PrBS3 (space group Pna2_1), absolute temperature 600 K
functional: DFT (r2SCAN)
frequency below which heat is carried (50%): 41 cm-1
frequency below which heat is carried (90%): 102 cm-1

BaSc2S4 (space group Cmcm), absolute temperature 600 K
functional: DFT (r2SCAN)
frequency below which heat is carried (50%): 56 cm-1
frequency below which heat is carried (90%): 200 cm-1

BaCu2O4 (space group I41/a), at 300 K
functional: DFT (r2SCAN)
frequency below which heat is carried (50%): 51 cm-1
frequency below which heat is carried (90%): 154 cm-1

SrB2S4 (space group Cccm), absolute temperature 300 K
functional: DFT (r2SCAN)
frequency below which heat is carried (50%): 115 cm-1
frequency below which heat is carried (90%): 278 cm-1

Ba3MgSb2O9 (space group P63/mmc), at 300 K
functional: DFT (r2SCAN)
frequency below which heat is carried (50%): 62 cm-1
frequency below which heat is carried (90%): 236 cm-1

NiS2O6F2 (space group P-3), absolute temperature 300 K
functional: r2SCAN+U+rVV10
frequency below which heat is carried (50%): 58 cm-1
frequency below which heat is carried (90%): 177 cm-1

GdV(PO4)2 (space group C2), absolute temperature 600 K
functional: r2SCAN+U
frequency below which heat is carried (50%): 66 cm-1
frequency below which heat is carried (90%): 453 cm-1

AuGaSe2 (space group Cc), absolute temperature 300 K
functional: r2SCAN+rVV10
frequency below which heat is carried (50%): 20 cm-1
frequency below which heat is carried (90%): 104 cm-1

D022 TaNi3, absolute temperature 300 K
functional: DFT (r2SCAN)
frequency below which heat is carried (50%): 101 cm-1
frequency below which heat is carried (90%): 195 cm-1

MgSb2O4 (space group P4_2/mbc), absolute temperature 600 K
functional: DFT (r2SCAN)
frequency below which heat is carried (50%): 48 cm-1
frequency below which heat is carried (90%): 341 cm-1

Tl3AsO4 (space group P6_3), absolute temperature 300 K
functional: DFT (r2SCAN)
frequency below which heat is carried (50%): 17 cm-1
frequency below which heat is carried (90%): 108 cm-1

cubic perovskite RbMgF3 (space group Pm-3m), absolute temperature 300 K
functional: DFT (r2SCAN)
frequency below which heat is carried (50%): 95 cm-1
frequency below which heat is carried (90%): 289 cm-1

Cd2GeP4 (space group Pnma), absolute temperature 600 K
functional: DFT (r2SCAN)
frequency below which heat is carried (50%): 36 cm-1
frequency below which heat is carried (90%): 118 cm-1

Ca2Co3O8 (space group P-1), absolute temperature 300 K
functional: r2SCAN+U
frequency below which heat is carried (50%): 89 cm-1
frequency below which heat is carried (90%): 215 cm-1

CaZnCo2F8 (space group Cmmm), absolute temperature 300 K
functional: r2SCAN+U
frequency below which heat is carried (50%): 71 cm-1
frequency below which heat is carried (90%): 213 cm-1

Sc2S3 (space group C2/m), absolute temperature 600 K
functional: DFT (r2SCAN)
frequency below which heat is carried (50%): 70 cm-1
frequency below which heat is carried (90%): 180 cm-1

4H-AlN (space group P6_3mc), absolute temperature 600 K
functional: DFT (r2SCAN)
frequency below which heat is carried (50%): 216 cm-1
frequency below which heat is carried (90%): 435 cm-1

HfTe5 (space group Cmcm), absolute temperature 600 K
functional: r2SCAN+rVV10
frequency below which heat is carried (50%): 34 cm-1
frequency below which heat is carried (90%): 95 cm-1

Ag2MnSnS4 (space group I-42m), absolute temperature 300 K
functional: DFT (r2SCAN)
frequency below which heat is carried (50%): 37 cm-1
frequency below which heat is carried (90%): 138 cm-1

YMnGaO5 (space group Pbam), absolute temperature 300 K
functional: r2SCAN+U
frequency below which heat is carried (50%): 77 cm-1
frequency below which heat is carried (90%): 186 cm-1

Cu2InBSe4 (space group I-4), at 600 K
functional: DFT (r2SCAN)
frequency below which heat is carried (50%): 33 cm-1
frequency below which heat is carried (90%): 69 cm-1

NaPr2OsO6 (space group P2_1/c), absolute temperature 600 K
functional: DFT (r2SCAN)
frequency below which heat is carried (50%): 49 cm-1
frequency below which heat is carried (90%): 128 cm-1

Cu2CdSnTe3S (space group Cm), at 300 K
functional: r2SCAN+rVV10
frequency below which heat is carried (50%): 27 cm-1
frequency below which heat is carried (90%): 62 cm-1

Ca5Se4S (space group Immm), absolute temperature 600 K
functional: r2SCAN+rVV10
frequency below which heat is carried (50%): 63 cm-1
frequency below which heat is carried (90%): 126 cm-1

CaP2S6 (space group C2/c), absolute temperature 600 K
functional: DFT (r2SCAN)
frequency below which heat is carried (50%): 50 cm-1
frequency below which heat is carried (90%): 451 cm-1

Sr2Ca3Sb4 (space group P2_1/c), absolute temperature 600 K
functional: r2SCAN+rVV10
frequency below which heat is carried (50%): 31 cm-1
frequency below which heat is carried (90%): 93 cm-1

Ba3Fe2NbO9 (space group P-3m1), absolute temperature 300 K
functional: r2SCAN+U
frequency below which heat is carried (50%): 75 cm-1
frequency below which heat is carried (90%): 271 cm-1

NdBi2O4I (space group P4/mmm), absolute temperature 300 K
functional: DFT (r2SCAN)
frequency below which heat is carried (50%): 61 cm-1
frequency below which heat is carried (90%): 233 cm-1

scheelite-type BaMoO4, absolute temperature 600 K
functional: DFT (r2SCAN)
frequency below which heat is carried (50%): 50 cm-1
frequency below which heat is carried (90%): 193 cm-1

Ca2ZnBiN (space group P4/mmm), absolute temperature 300 K
functional: DFT (r2SCAN)
frequency below which heat is carried (50%): 59 cm-1
frequency below which heat is carried (90%): 192 cm-1

Co2MnSe4 (space group Fd-3m), absolute temperature 300 K
functional: DFT (r2SCAN)
frequency below which heat is carried (50%): 52 cm-1
frequency below which heat is carried (90%): 129 cm-1

AlAsTe (space group Pca21), at 600 K
functional: DFT (r2SCAN)
frequency below which heat is carried (50%): 63 cm-1
frequency below which heat is carried (90%): 99 cm-1